Simulation summary

We ran r2SCAN meta-GGA on a (116)-oriented Fe2Ni surface in I4/mmm, No. 139 and found that its E_vac − EF is 4.2 eV.